At the r2SCAN+rVV10 with HSE06 band edges level, Vac(Se) in AgCd2GaSe4 (I-42m, No. 121) shows a transition level (2+/0) above E_v of 0.54 eV and a transition level (2+/0) below E_c of 0.91 eV.

According to DFT-r2SCAN, Li3Mn2PaSe6 (C2/m, No. 12) has an absolute value of the spin moment μ_S at the Mn site (SOC included) of 4.40 μB.

According to DFT-r2SCAN, C3Cr2Ge3Ta4 (C2/c, No. 15) has an absolute value of the spin moment μ_S at the Cr site (SOC included) of 1.98 μB.

According to DFT-HSE06, AlCl6Cs2Li (Fm-3m, No. 225) (+0.75% biaxial strain parallel to (111)) has a theoretical bandgap energy of 5.31 eV.

At the DFT-r2SCAN level, MgRu6V5 (Immm, No. 71) shows a V 3d partial density of states at the Fermi level per eV per V atom of 1.26 and a Ru 4d partial density of states at the Fermi level per eV per Ru atom of 0.41.

At the DFT-HSE06 level, Cu3Ru (Cmmm, No. 65) shows a ΔE_f of 0.16 eV per atom.

At the r2SCAN with HSE06's shift level, a-Nb0.43Si0.35Ti0.22O2.21 (remark: a learned potential made the glass) shows a theoretical E_Tauc of 4.316 eV and a refractive index (633 nm) of 1.951.

At the DFT-PBEsol level, ordered InAs0.8Sb0.2 (I-4, No. 82) shows a C44 of 33.10 GPa, a Voigt-Reuss-Hill Poisson ratio ν_VRH of 0.296, an empirically estimated Vickers hardness of 3.757 GPa, a longitudinal acoustic velocity (polycrystalline average) of 3.906 km s⁻¹, a shear sound speed (polycrystalline) of 2.103 km s⁻¹ and a Debye temperature from elastic wave velocities of 226.5 K.

According to DFT-r2SCAN, NbPd2Pt9 (P4/mmm, No. 123) has an electric field gradient (EFG) V_zz at niobium nuclei of -1.95 ×10²¹ V/m², a quadrupole asymmetry parameter for niobium of 0.00, a Nb quadrupolar coupling magnitude of 15.1 MHz, a highest zero-field quadrupole resonance frequency of the Nb nuclei of 2.51 MHz, an electric field gradient (EFG) V_zz at palladium nuclei of -1.66 ×10²¹ V/m² and a quadrupole asymmetry parameter for palladium of 0.00.

At the r2SCAN with HSE06 band edges level, Mg(Al) in ordered AlSb0.125As0.875 (F-43m, No. 216) (Wyck. 16e, frac. coords 0.13 0.13 0.13, defect's lowest-energy growth limit) (remark: further charges may be stable) shows a formation energy E_f of the defect with charge 0 for a Fermi level at the top of the valence band of 1.18 eV and a formation energy E_f of the defect with charge -1 for a Fermi level at the top of the valence band of 1.64 eV.

According to r2SCAN+U, Br6GaLiU (P-31c, No. 163) has an effective valence band density of states (300 K) of 1.4e+19 per cm³, a separation of the two highest valence bands in the VBM spin channel of 0.11 eV and an absolute VBM↑–VBM↓ separation of 0.03 eV.

According to AMSET without the carriers' screening of phonons (r2SCAN's bands fitted to HSE06's, with spin-orbit coupling), stannite Ag2GeS4Zn (temperature: 900, bands: hse06, carriers: holes, doping: 19) has an AMSET thermopower at 900 K for 10¹⁹ cm⁻³ hole doping of 554 uV/K, a p-type PF_max (AMSET, 900 K) of 10.2 μW/(cm K²), a (S²σ)_max for hole doping along the highest-PF axis (AMSET, T = 900 K) of 11.6 μW/(cm K²), a p-type power factor anisotropy at 900 K (AMSET, best-axis peak over worst-axis value at the same doping) of 1.5 and a p-type zT_max at 900 K for an assumed κ_lat of 0.66.

According to r2SCAN+D3(BJ), S5SnTeV2 (P3m1, No. 156) (+1% biaxial strain parallel to (0001)) has a net magnetic moment μ of 0.22 Bohr magnetons per atom.

According to DFT-r2SCAN, La5Tl3 (I4/mcm, No. 140) has a density of states at the Fermi level with spin-orbit coupling of 0.94 per eV per atom.

At the r2SCAN with HSE06 band edges level, Mg vacancy in SrMgP3O2N5 (P21/c) (remark: further charges may be stable) shows a number of unpaired electrons (q = -1) of 1 and a number of unpaired electrons (q = -2) of 0.00.

At the DFT-r2SCAN level, BCaKO3 (P6_3/mmc, No. 194) shows an E above hull of 0.0 meV atom⁻¹, a crystal binding energy relative to isolated atoms of 5.71 eV per atom and a density ρ of 2.84 g/cm3.